Calculated properties

- HgBeBa₄As₄ (space group C2/m, monoclinic): r²SCAN+rVV10 volume of the conventional unit cell (Z = 2) 689.4 Å³